When tetragonal MnSbO (P4/nmm) is calculated with r2SCAN+rVV10, the mean Bader basin volume (Mn) is 11.5 Å³, the mean Bader basin volume (Sb) is 32.4 Å³ and the mean Bader basin volume (O) is 14.3 Å³.
We ran r2SCAN on Sc3CoCu2 (P4/mmm) and found that its log moment slope with log volume is 1.62 and its hydrostatic bulk modulus is 96.7 GPa.
When O_{i}^{0} in orthorhombic Ti4ZnN2 (Cmcm) (42-atom cell, from the pure elements) is calculated with LDA (remark: doubtful: it includes the strain energy of another functional's geometry), the formation energy is -4.00 eV.
We ran HSE06 on interstitial Al in amorphous Sc2O3 (mean over sites) (remark: this method failed its lab check; a learned potential made the glass) and found that its transition level above valence band (+3/+2) is 4.60 eV, its transition level below conduction band (+3/+2) is 0.85 eV, its transition level above valence band (+2/+1) is 3.96 eV, its transition level below conduction band (+2/+1) is 1.49 eV, its transition level above valence band (+3/+1) is 4.28 eV and its transition level below conduction band (+3/+1) is 1.17 eV.
We ran HSE06 on Mo on Hf's site in HfO2 (Pca21) and found that its emission width at 300 K (electron capture at charge +1) is 0.71 eV.
When monoclinic NaLa2IrO6 (P21/c) (at 600 K) is calculated with r2SCAN, the lattice thermal conductivity is 1.7 W/(m K), the isotopically pure lattice thermal conductivity is 1.7 W/(m K), the lattice thermal conductivity in 100 nm grains is 1.5 W/(m K), the lattice thermal diffusivity is 0.59 mm²/s, the isochoric heat capacity is 2.93 MJ/(m³ K) and the heat capacity weighted anharmonic linewidth percent of frequency is 5.9.
We ran r2SCAN+U on monoclinic Li4MnTiO6 (C2) and found that its gap slope with pressure is 16.2 meV/GPa, its calculated gap slope with log volume is -1.91 eV, its calculated least direct gap slope with log volume is -2.14 eV, its log moment slope with log volume is 0.24 and its hydrostatic bulk modulus is 118 GPa.
When tetragonal Ti3In (I4/mmm) is calculated with r2SCAN, the log moment slope with log volume is 2.53 and the hydrostatic bulk modulus is 105 GPa.